Computed values

1. melt-quenched amorphous Mo–Ni–Nb (56 at.% Mo, 32 at.% Ni and 12 at.% Nb): r2SCAN meta-GGA (remark: a learned potential made the glass) density of states at the Fermi level 0.88 per eV per atom, band-structure Sommerfeld coefficient γ_band 2.5 ×10⁻⁴ k_B/K per atom
2. melt-quenched amorphous W–Ta–B (58 at.% W, 15 at.% Ta and 27 at.% B): r2SCAN meta-GGA (remark: a learned potential made the glass) density of states at the Fermi level 0.45 per eV per atom, band-structure Sommerfeld coefficient γ_band 1.3 ×10⁻⁴ k_B/K per atom